Computed values

Au2GaBO4 in I-4; r²SCAN; magnetic moment 0.0 μ_B/atom
As4 Ba3 Cd2 Cu2 in #164; r²SCAN; Debye temperature (elastic) 259.7 K